Calculations on SrNi₄GeP₂ (space group P4/mmm) with DFT-r2SCAN (remark: metallic, and in good metals electrons carry most of the heat) yield a B/G of 3.42, a longitudinal sound velocity of 4.88 km s⁻¹, a shear wave velocity of 2.24 km s⁻¹, an average sound velocity of 2.52 km s⁻¹, a Debye temperature of 301 K and a minimum lattice thermal conductivity of 0.84 W/(m·K).
Calculations on Pt₃Cu₃Zn₂ (space group Pmmm) with DFT-r2SCAN (remark: metallic, and in good metals electrons carry most of the heat) yield a B/G of 2.86, a longitudinal sound velocity of 4.46 km s⁻¹, a shear wave velocity of 2.18 km s⁻¹, an average sound velocity of 2.45 km s⁻¹, a Debye temperature of 307 K and a minimum lattice thermal conductivity of 0.87 W/(m·K).
Calculations on Li₂CrCl₄ (space group C2/m) with r2SCAN+U yield a B/G of 1.61, a longitudinal sound velocity of 4.22 km s⁻¹, a shear wave velocity of 2.46 km s⁻¹, an average sound velocity of 2.73 km s⁻¹, a Debye temperature of 300 K and a minimum lattice thermal conductivity of 0.69 W/(m·K).
With DFT-r2SCAN, we obtain for Sr₂MnS₃ (space group Pnma) a B/G of 1.72, a longitudinal sound velocity of 4.92 km s⁻¹, a shear wave velocity of 2.81 km s⁻¹, an average sound velocity of 3.13 km s⁻¹, a Debye temperature of 322 K and a minimum lattice thermal conductivity of 0.70 W/(m·K).
With r2SCAN+U, we obtain for Ba₄Mo₃O₁₀ (space group C2/m) a B/G of 2.01, a longitudinal sound velocity of 6.01 km s⁻¹, a shear wave velocity of 3.28 km s⁻¹, an average sound velocity of 3.66 km s⁻¹, a Debye temperature of 447 K and a minimum lattice thermal conductivity of 1.2 W/(m·K).
With DFT-r2SCAN, we obtain for Fe4Co8Al3Si (space group R-3m) (remark: metallic, and in good metals electrons carry most of the heat) a B/G of 1.73, a longitudinal sound velocity of 7.11 km s⁻¹, a shear wave velocity of 4.06 km s⁻¹, an average sound velocity of 4.51 km s⁻¹, a Debye temperature of 599 K and a minimum lattice thermal conductivity of 1.7 W/(m·K).
With DFT-r2SCAN, we obtain for LaPt₄Si₁₂ (space group Im-3) (remark: metallic, and in good metals electrons carry most of the heat) a B/G of 8.10, a longitudinal sound velocity of 4.83 km s⁻¹, a shear wave velocity of 1.57 km s⁻¹, an average sound velocity of 1.79 km s⁻¹, a Debye temperature of 206 K and a minimum lattice thermal conductivity of 0.66 W/(m·K).
Calculations on FeGa2Se4 (space group P-42m) with DFT-r2SCAN yield a B/G of 1.79, a longitudinal sound velocity of 4.06 km s⁻¹, a shear wave velocity of 2.30 km s⁻¹, an average sound velocity of 2.55 km s⁻¹, a Debye temperature of 263 K and a minimum lattice thermal conductivity of 0.57 W/(m·K).
With r2SCAN+U, we obtain for MnPdIrO₆ (space group P-31c) (remark: metallic, and in good metals electrons carry most of the heat) a B/G of 1.82, a longitudinal sound velocity of 4.96 km s⁻¹, a shear wave velocity of 2.79 km s⁻¹, an average sound velocity of 3.11 km s⁻¹, a Debye temperature of 418 K and a minimum lattice thermal conductivity of 1.2 W/(m·K).
With DFT-r2SCAN, we obtain for ordered Hf₀.₅Zr₀.₅Co (space group Fm-3m) (remark: metallic, and in good metals electrons carry most of the heat) a B/G of 1.87, a longitudinal sound velocity of 4.95 km s⁻¹, a shear wave velocity of 2.76 km s⁻¹, an average sound velocity of 3.08 km s⁻¹, a Debye temperature of 362 K and a minimum lattice thermal conductivity of 0.91 W/(m·K).
With r2SCAN+rVV10, we obtain for Ba₃Pd₄Bi₂ (space group C2/m) (remark: metallic, and in good metals electrons carry most of the heat) a B/G of 2.86, a longitudinal sound velocity of 3.12 km s⁻¹, a shear wave velocity of 1.52 km s⁻¹, an average sound velocity of 1.71 km s⁻¹, a Debye temperature of 168 K and a minimum lattice thermal conductivity of 0.37 W/(m·K).
Calculations on Ba8Sb4H2O (space group I4/mmm) with r2SCAN+rVV10 yield a B/G of 1.62, a longitudinal sound velocity of 3.56 km s⁻¹, a shear wave velocity of 2.07 km s⁻¹, an average sound velocity of 2.30 km s⁻¹, a Debye temperature of 212 K and a minimum lattice thermal conductivity of 0.41 W/(m·K).
With DFT-r2SCAN, we obtain for La₂Si₂O₇ (space group P2₁/c) a B/G of 2.79, a longitudinal sound velocity of 6.11 km s⁻¹, a shear wave velocity of 3.01 km s⁻¹, an average sound velocity of 3.38 km s⁻¹, a Debye temperature of 412 K and a minimum lattice thermal conductivity of 1.1 W/(m·K).
Calculations on NbMn₄Sn (space group F-43m) with DFT-r2SCAN (remark: metallic, and in good metals electrons carry most of the heat) yield a B/G of 1.38, a longitudinal sound velocity of 4.61 km s⁻¹, a shear wave velocity of 2.80 km s⁻¹, an average sound velocity of 3.09 km s⁻¹, a Debye temperature of 376 K and a minimum lattice thermal conductivity of 0.95 W/(m·K).
With DFT-r2SCAN, we obtain for Y₃ScP₄ (space group Cmmm) (remark: metallic, and in good metals electrons carry most of the heat) a B/G of 1.42, a longitudinal sound velocity of 6.58 km s⁻¹, a shear wave velocity of 3.96 km s⁻¹, an average sound velocity of 4.38 km s⁻¹, a Debye temperature of 466 K and a minimum lattice thermal conductivity of 1.0 W/(m·K).
With DFT-r2SCAN, we obtain for La2Ir3CuGa4 (space group P-4m2) (remark: metallic, and in good metals electrons carry most of the heat) a B/G of 7.44, a longitudinal sound velocity of 3.82 km s⁻¹, a shear wave velocity of 1.29 km s⁻¹, an average sound velocity of 1.46 km s⁻¹, a Debye temperature of 164 K and a minimum lattice thermal conductivity of 0.50 W/(m·K).
Calculations on Cu₃NbTeSe₃ (space group R3m) with DFT-r2SCAN yield a B/G of 1.52, a longitudinal sound velocity of 3.53 km s⁻¹, a shear wave velocity of 2.09 km s⁻¹, an average sound velocity of 2.32 km s⁻¹, a Debye temperature of 240 K and a minimum lattice thermal conductivity of 0.52 W/(m·K).
Calculations on C₁₆H₁₄N₂OS (space group P2₁) with r2SCAN+rVV10 yield a B/G of 2.22, a longitudinal sound velocity of 3.65 km s⁻¹, a shear wave velocity of 1.94 km s⁻¹, an average sound velocity of 2.16 km s⁻¹, a Debye temperature of 301 K and a minimum lattice thermal conductivity of 0.91 W/(m·K).
With DFT-r2SCAN, we obtain for BaAu₂GaSi (space group P4/nmm) (remark: metallic, and in good metals electrons carry most of the heat) a B/G of 2.36, a longitudinal sound velocity of 3.61 km s⁻¹, a shear wave velocity of 1.88 km s⁻¹, an average sound velocity of 2.10 km s⁻¹, a Debye temperature of 224 K and a minimum lattice thermal conductivity of 0.52 W/(m·K).
With DFT-r2SCAN, we obtain for ReGe₂ (space group C2/m) (remark: metallic, and in good metals electrons carry most of the heat) a B/G of 1.64, a longitudinal sound velocity of 5.22 km s⁻¹, a shear wave velocity of 3.03 km s⁻¹, an average sound velocity of 3.36 km s⁻¹, a Debye temperature of 396 K and a minimum lattice thermal conductivity of 0.98 W/(m·K).
With r2SCAN+rVV10, we obtain for Ba₃BiAs (space group P2₁/c) a B/G of 2.09, a longitudinal sound velocity of 2.73 km s⁻¹, a shear wave velocity of 1.47 km s⁻¹, an average sound velocity of 1.64 km s⁻¹, a Debye temperature of 141 K and a minimum lattice thermal conductivity of 0.26 W/(m·K).
With DFT-r2SCAN, we obtain for CaInGe (space group P-62m) (remark: metallic, and in good metals electrons carry most of the heat) a B/G of 2.74, a longitudinal sound velocity of 3.79 km s⁻¹, a shear wave velocity of 1.88 km s⁻¹, an average sound velocity of 2.11 km s⁻¹, a Debye temperature of 216 K and a minimum lattice thermal conductivity of 0.50 W/(m·K).
With DFT-r2SCAN, we obtain for Mg5Rh6P (space group Immm) (remark: metallic, and in good metals electrons carry most of the heat) a B/G of 1.88, a longitudinal sound velocity of 5.64 km s⁻¹, a shear wave velocity of 3.15 km s⁻¹, an average sound velocity of 3.50 km s⁻¹, a Debye temperature of 431 K and a minimum lattice thermal conductivity of 1.1 W/(m·K).
With DFT-r2SCAN, we obtain for Mg₄CuAu₃ (space group R-3m) (remark: metallic, and in good metals electrons carry most of the heat) a B/G of 2.75, a longitudinal sound velocity of 3.77 km s⁻¹, a shear wave velocity of 1.86 km s⁻¹, an average sound velocity of 2.09 km s⁻¹, a Debye temperature of 242 K and a minimum lattice thermal conductivity of 0.63 W/(m·K).